crystal; space group; functional; spin polarization P of the electric current [%]
monoclinic rubidium chromium titanium selenide (RbCr₄TiSe₈); C2/m, #12; DFT (r2SCAN); 100